a hole in corundum Ga2O3 at strains of +3% and −1% was studied in PBEsol with a tuned U, where its carrier self-trapping energy (E_st) equals 0.591 eV, its activation energy for hopping equals 0.409 eV and its optical trap depth equals 2.28 eV.